Simulation summary

According to DFT-LDA, Zr$_2$GaC [R$\bar{3}$m, rhombohedral] has a volume of the unit cell (hexagonal axes) of 191.9 Å³ and a number of atoms in the cell of 12.

At the r2SCAN meta-GGA level, InGaMgS4 [R3m] shows a volume of the unit cell (hexagonal axes) of 453.7 Å³ and a number of formula units Z of 3.

According to MACE-MPA-0 (machine-learned potential), β-tin nitride has a volume of the unit cell (Z = 2) of 239.0 Å³.

At the r2SCAN meta-GGA level, CuAg$_3$ [P4/nmm, tetragonal] shows a volume of the unit cell of 126.6 Å³ and a number of formula units Z of 2.

According to r2SCAN meta-GGA, CaFeNiGe2 [I-4m2] has a volume of the unit cell of 168.6 Å³ and a number of atoms in the cell of 10.

According to r2SCAN meta-GGA, TlBi$_{12}$O$_{20}$ [I23, cubic] has a volume of the unit cell (Z = 2) of 1069 Å³.

According to HSE06 hybrid DFT, Sr$_3$SnTe$_4$ [Cmmm, orthorhombic] has a volume of the unit cell (16 atoms) of 583.8 Å³.

At the r2SCAN meta-GGA level, Ca$_2$Ru$_2$Al$_2$B [P4/mmm, tetragonal] shows a volume of the unit cell of 276.4 Å³ and a number of formula units Z of 2.

According to DFT (PBEsol), Al$_5$Ga$_2$P$_6$As [R3m, rhombohedral] has a volume of the unit cell (hexagonal axes) of 869.7 Å³ and a number of formula units Z of 3.

According to r2SCAN meta-GGA, Si$_3$Ge$_3$N$_8$ [R$\bar{3}$m, rhombohedral] has a volume of the unit cell (hexagonal axes) of 379.5 Å³, a number of formula units Z of 3 and a volume per atom of 9.035 Å³.

According to r²SCAN+rVV10, Ta4MoSe10 [P-3m1] has a volume of the unit cell of 328.6 Å³ and a number of atoms in the cell of 15.

At the HSEsol level, Si(SO$_4$)$_2$ [Pnnm, orthorhombic] shows a volume of the unit cell of 231.4 Å³ and a number of atoms in the cell of 22.

According to DFT-LDA, NaLi2GaI4 [I4/mmm] has a volume of the unit cell of 455.5 Å³ and a number of formula units Z of 2.

At the r²SCAN+rVV10 level, PdIBr [Pc, monoclinic] shows a volume of the unit cell of 172.9 Å³ and a number of formula units Z of 2.

According to DFT (PBE), Na$_2$Nb$_2$O$_3$Se$_3$ [R3, rhombohedral] has a volume of the unit cell (hexagonal axes, Z = 3) of 558.3 Å³ and a volume per atom of 18.61 Å³.

According to r2SCAN meta-GGA, Ni$_3$CdB$_2$ [C2/m, monoclinic] has a volume of the unit cell of 243.1 Å³ and a number of formula units Z of 4.

At the r2SCAN meta-GGA level, RuZn13 [C2/m] shows a volume of the unit cell of 402.4 Å³, a number of atoms in the cell of 28 and a volume per atom of 14.37 Å³.

According to DFT (PBE), KTi2TaO6 [P4mm, #99] (remark: not the ground state) has a volume of the unit cell of 143.0 Å³, a number of formula units Z of 1 and a volume per atom of 14.30 Å³.

According to r2SCAN meta-GGA, Mg$_5$ZnO$_6$ [C2/m, monoclinic] has a volume of the unit cell (Z = 2) of 224.6 Å³ and a volume per atom of 9.360 Å³.

According to EAM (force field), Fe2Pt3Ni3 [Cm] has a volume of the unit cell of 198.5 Å³, a number of formula units Z of 2 and a volume per atom of 12.40 Å³.

At the HSE06 hybrid DFT level, Mg$_2$ScNbO$_6$ [Fm$\bar{3}$m, cubic] shows a volume of the unit cell of 495.0 Å³, a number of atoms in the cell of 40 and a volume per atom of 12.37 Å³.

At the MACE-MPA-0 (machine-learned potential) level, SrSc2O4 [Ama2] shows a volume of the unit cell of 494.7 Å³ and a number of atoms in the cell of 28.

At the r2SCAN meta-GGA level, zinc metaphosphate (ZnP$_2$O$_6$) [C2, monoclinic] shows a volume of the unit cell (Z = 2) of 231.1 Å³.

At the SevenNet-l3i5 (machine-learned potential) level, ordered CuCd$_{0.5}$Zn$_{0.5}$O$_2$ [P4/mmm, tetragonal] shows a volume of the unit cell of 86.61 Å³, a number of atoms in the cell of 8 and a volume per atom of 10.83 Å³.